Q: What does PBEsol give for Ca2SeTe (R-3m)?
A: The volume per atom is 28.1 A^3/atom.

Q: What does r2SCAN give for a disordered solid solution of Mg0.125Zn0.875Al2O4 (No. 227)?
A: The volume per atom is 9.4 A^3/atom.

Q: What does PBEsol give for the (100) face of TiNb3Ga2 (No. 65) (thickness t = 10.7 Å)?
A: The N(E) within ~0.2 eV of EF is 0.886 states/eV per atom.

Task: estimate the r2SCAN result for ScIrAs (No. 189).
Answer: n(As 4p) per atom summed over filled states 3.7 and arsenic 4p band centre (filled states only, Fermi level at zero) -5.05 eV